formula & space group & method & result \\
\hline
hexagonal Be3In & #187 & r2SCAN & cell volume V (4 atoms) 53.72 Å³ \\
cubic TiRhAgSn & #216 & LAK & cell volume V (16 atoms) 281.6 Å³ \\